crystal  symmetry  system  functional  remark  energy of defect formation with the Fermi level at the gap centre [eV]
Pb3GeO5  P21  Ge vacancy, in the growth that favours it most  r2SCAN with HSE06 band edges  -  3.23
DyRbS$_{2}$  R-3m  nitrogen-for-sulfur substitution, Δμ at the growth limit of lowest defect ΔH$_{f}$  r2SCAN+rVV10 with HSE06 band edges  -  1.61
LaSb$_{3}$O$_{9}$  Cmcm  antisite antimony on the lanthanum sublattice, Δμ at the growth limit of lowest defect ΔH$_{f}$  r2SCAN with HSE06 band edges  further charges may be stable  0.81
Sr$_{3}$B$_{2}$S$_{6}$  C2/c  lithium-for-strontium substitution, Wyck. 4e, frac. coords 0 0.02 0.25, defect's lowest-energy growth limit  r2SCAN with HSE06 band edges  -  0.06
smirnite (Bi$_{2}$O$_{5}$Te)  -  bismuth self-interstitial, Δμ at the growth limit of lowest defect ΔH$_{f}$  r2SCAN+rVV10 with HSE06 band edges  further charges may be stable  2.36
W$_{3}$Se$_{4}$S$_{2}$  P-6m2  nitrogen-for-sulfur substitution, Δμ at the growth limit of lowest defect ΔH$_{f}$  r2SCAN+rVV10 with HSE06 band edges  The perfect crystal gains by a distortion that a defect or a carrier set off in another calculation, so it is probably unstable at 0 K, and these numbers are for the undistorted form  1.20
Ti$_{2}$PtBa$_{4}$O$_{10}$  Cmce  hydrogen in an interstitial position, Δμ at the growth limit of lowest defect ΔH$_{f}$  r2SCAN with HSE06 band edges  -  0.91
Pr$_{2}$(HPO$_{3}$)$_{3}$·H$_{2}$O  P2$_{1}$/c  chlorine-for-oxygen substitution, 4e (0.34, 0.12, 0.8), μ$_{i}$ from equilibrium with the host's decomposition phases  r2SCAN with HSE06 band edges  -  1.04
wurtzite InP  P6$_{3}$mc  phosphorus vacancy defect, Δμ at the growth limit of lowest defect ΔH$_{f}$  r2SCAN+rVV10 with HSE06 band edges  further charges may be stable  2.07
Sn$_{3}$CdCs$_{2}$Se$_{8}$  P2$_{1}$2$_{1}$2$_{1}$  barium-for-cesium substitution, 4a site, fractional coordinates 0.24, 0.18, 0.16, growth limit where the defect forms most readily  r2SCAN+rVV10 with HSE06 band edges  further charges may be stable  0.54
GaZn$_{3}$AgS$_{5}$  P1  sulfur vacancy defect, 1a site, fractional coordinates 0.1, 0.13, 0.4, growth limit where the defect forms most readily  r2SCAN with HSE06 band edges  further charges may be stable  2.12
BaGeTeO$_{6}$  P-6c2  barium vacancy defect, Δμ at the growth limit of lowest defect ΔH$_{f}$  r2SCAN with HSE06 band edges  -  3.31
Ta$_{2}$MgO$_{6}$  Pbcn  titanium-for-tantalum substitution, Δμ at the growth limit of lowest defect ΔH$_{f}$  r2SCAN with HSE06 band edges  -  0.16
HgMg$_{4}$S$_{5}$  R3m  mercury vacancy defect, Δμ at the growth limit of lowest defect ΔH$_{f}$  r2SCAN with HSE06 band edges  further charges may be stable  1.40
SnBeAg$_{2}$S$_{4}$  I-4  aluminum-for-beryllium substitution, Δμ at the growth limit of lowest defect ΔH$_{f}$  r2SCAN with HSE06 band edges  further charges may be stable  0.23
Sr4AlNbO8  P21/c  Li on Sr's site, site 4e at 0.21 0.22 0.55, in the growth that favours it most  r2SCAN with HSE06 band edges  further charges may be stable  0.68
Ag4P2S7  C2/c  interstitial Ag, in the growth that favours it most  r2SCAN with HSE06 band edges  -  1.30
AlAgTeSe  I2$_{1}$2$_{1}$2$_{1}$  nitrogen-for-selenium substitution, Δμ at the growth limit of lowest defect ΔH$_{f}$  r2SCAN+rVV10 with HSE06 band edges  -  2.37
Zn$_{2}$TeSe  Cm  antisite tellurium on the zinc sublattice, 2a site, fractional coordinates 0.24, 0, 0.75, growth limit where the defect forms most readily  r2SCAN+rVV10 with HSE06 band edges  -  2.21
AgAlO2  P63/mmc  Al vacancy, in equilibrium with the phases into which the crystal would decompose  r2SCAN with HSE06 band edges  further charges may be stable  4.64
stannite CdCu$_{2}$GeTe$_{4}$  -  copper vacancy defect, Δμ at the growth limit of lowest defect ΔH$_{f}$  r2SCAN+rVV10 with HSE06 band edges  -  -0.02
Pb5Zr4TiO15  Cm  Bi on Pb's site, site 2a at -0.0 0 0.41, in the growth that favours it most  r2SCAN with HSE06 band edges  -  -0.15
chalcopyrite SnCdP$_{2}$  I-42d  cadmium vacancy defect, Δμ at the growth limit of lowest defect ΔH$_{f}$  r2SCAN+rVV10 with HSE06 band edges  further charges may be stable  2.20
GaScSr$_{2}$S$_{5}$  Cmc2$_{1}$  antisite strontium on the scandium sublattice, Δμ at the growth limit of lowest defect ΔH$_{f}$  r2SCAN with HSE06 band edges  further charges may be stable  0.77
LaCuOS  P4/nmm  O vacancy, in the growth that favours it most  r2SCAN with HSE06 band edges  further charges may be stable  2.70
Ga2SiSe  I-42d  N on Si's site, in the growth that favours it most  r2SCAN with HSE06 band edges  -  2.73
Sn$_{3}$Ba$_{2}$O$_{8}$  C2/m  hydrogen in an interstitial position, Δμ at the growth limit of lowest defect ΔH$_{f}$  r2SCAN with HSE06 band edges  further charges may be stable  -0.03
Zn$_{3}$CaO$_{4}$  Cm  lithium-for-zinc substitution, 2a site, fractional coordinates 0.24, 0, 0.89, growth limit where the defect forms most readily  r2SCAN with HSE06 band edges  -  0.86
CuLa$_{3}$SiS$_{7}$  P6$_{3}$  sulfur vacancy defect, 6c site (0.12, 0.59, 0.28), most favorable growth conditions for this defect  r2SCAN with HSE06 band edges  further charges may be stable  1.46
HgCdO2  R-3m  Hg vacancy, in equilibrium with the phases into which the crystal would decompose  r2SCAN with HSE06 band edges  further charges may be stable  1.93
LaZnSbO  P4/nmm  Sb vacancy, in the growth that favours it most  r2SCAN with HSE06 band edges  -  1.24
Ca$_{5}$SrS$_{6}$  C2/m  antisite strontium on the calcium sublattice, 4g site at (0, 0.33, 0), under growth conditions most favorable to the defect  r2SCAN with HSE06 band edges  -  0.09